First-principles data

- Au₂SiSe₃ (space group Cmc2₁, No. 36): r2SCAN+D3(BJ) (remark: without LO-TO splitting) top zone-centre optical mode 439 1/cm
- SrOs4Sb12 (space group Im-3): r2SCAN strontium 4d density of states at the Fermi energy per eV per strontium atom 0.19, osmium 5d density of states at the Fermi energy per eV per osmium atom 1.45, antimony 5s density of states at the Fermi energy per eV per antimony atom 0.019, antimony 5p density of states at the Fermi energy per eV per antimony atom 0.66